DFT results

formula & symmetry & functional & remark & result \\
\hline
CdCa$_2$S$_3$ & Immm & DFT-PBEsol & - & volume of the conventional unit cell 273.2 Å³; number of formula units Z 2 \\
Ag$_2$Nb & P6/mmm & DFT-r2SCAN & - & volume of the conventional unit cell (Z = 1) 51.42 Å³; volume per atom 17.14 Å³ \\
Ru$_3$MnV$_2$ & P4/mmm & DFT-PBEsol & not the ground state & volume of the conventional unit cell 78.91 Å³; number of atoms in the cell 6 \\
Ru$_4$YAs$_{12}$ & Im$\bar{3}$ & DFT-r2SCAN & - & volume of the conventional unit cell (34 atoms) 618.5 Å³ \\
AlGa$_7$O$_{12}$ & P$\bar{1}$ & r²SCANh & - & volume of the conventional unit cell 409.6 Å³; number of formula units Z 2; volume per atom 10.24 Å³ \\
Cd$_3$ZnPt$_4$Hf$_4$ & P$\bar{1}$ & DFT-PBEsol & - & volume of the conventional unit cell 214.5 Å³; number of formula units Z 1 \\
NbGdCa$_2$O$_6$ & P2$_1$ & DFT-r2SCAN & - & volume of the conventional unit cell 263.2 Å³; number of formula units Z 2; volume per atom 13.16 Å³ \\
RuCaBa$_2$Se$_6$ & I4/m & mBEEF & - & volume of the conventional unit cell 560.3 Å³; number of atoms in the cell 20 \\
BaCr2Si2O7 & Pnma & r²SCAN+U & - & volume of the conventional unit cell (48 atoms) 653.3 Å³ \\
Co$_2$MoTi$_3$Si$_3$ & Amm2 & DFT-r2SCAN & - & volume of the conventional unit cell (18 atoms) 242.6 Å³ \\
TiMnMgO$_4$ & Imma & r²SCAN+U & - & volume of the conventional unit cell (28 atoms) 311.6 Å³; volume per atom 11.13 Å³ \\
GaMgIO$_6$ & P4$_2$nm & r²SCAN+rVV10 & - & volume of the conventional unit cell (Z = 2) 187.9 Å³; volume per atom 10.44 Å³ \\